optPBE-vdW gives AuRbICl in No. 160 (remark: doubtful: it relaxed to a cell whose proportions differ from the given one's by over 8%) a lowest optical phonon frequency at Γ (imaginary shown as negative) of 47.09 cm^-1.